CsCmTe2 (P63/mmc) / r2SCAN+rVV10 / unit cell volume 321.0 Å³ / number of atoms in the cell 8 / volume per atom 40.13 Å³
ZnCl2 (I-42d) / hybrid DFT (HSE06) / unit cell volume 346.7 Å³ / number of atoms in the cell 12